First-principles data

* V2NiGe (P21/m): DFT-r2SCAN second-order elastic constant C44 85.4 GPa, second-order elastic constant C55 89.6 GPa, second-order elastic constant C66 88.3 GPa, second-order elastic constant C15 -3.9 GPa, second-order elastic constant C25 28.3 GPa, second-order elastic constant C35 -28.1 GPa
* monoclinic ordered Cd0.5Zn0.5Sn0.5Ge0.5O2 (Pm, monoclinic), +1.5% shear strain between [010] and [001]: DFT-HSE06 theoretical E_gap 1.7 eV